First-principles data

PET-MAD-S 1.6 (machine-learned potential) run on Al5P3N2 (R3m) finished: unit-cell volume (hexagonal axes, 30 atoms) = 481.3 Å³
r²SCAN run on full-Heusler Pd2LiSi finished: unit-cell volume = 205.8 Å³, number of formula units Z = 4
r²SCAN run on rock-salt LaAs (Fm-3m) finished: unit-cell volume (Z = 4) = 238.5 Å³
r2SCAN+rVV10 run on trigonal In2Hf2N (P-3m1, No. 164) finished: unit-cell volume (5 atoms) = 89.80 Å³, volume per atom = 17.96 Å³
r²SCAN run on layered double perovskite Co2LaBaO6 finished: unit-cell volume = 115.7 Å³, number of formula units Z = 1
PBEsol run on orthorhombic GaInAs2 (Cmmm, No. 65) finished: unit-cell volume (16 atoms) = 428.8 Å³, volume per atom = 26.80 Å³
MACE-MPA-0 (machine-learned potential) run on orthorhombic Mo3GeSi5 (Imm2, No. 44) finished: unit-cell volume (18 atoms) = 249.0 Å³, volume per atom = 13.83 Å³
PET-OMAD-S (machine-learned potential) run on tetragonal Zn4AgBa5 (P4/mmm, No. 123) finished: unit-cell volume = 319.6 Å³, number of atoms in the cell = 10
MACE-MPA-0 (machine-learned potential) run on half-Heusler BiMgLi (F-43m, No. 216) finished: unit-cell volume (12 atoms) = 316.3 Å³
PBEsol run on rhombohedral SnTiBiNaO6 (R3, No. 146) finished: unit-cell volume (hexagonal axes) = 367.1 Å³, number of atoms in the cell = 30
PET-OMat-S (machine-learned potential) run on GdMnO3 (Pnma) (remark: not the ground state) finished: unit-cell volume = 240.2 Å³, number of atoms in the cell = 20
PBEsol run on Cs2CeCl6 (P-3m1) finished: unit-cell volume (Z = 1) = 287.2 Å³, volume per atom = 31.91 Å³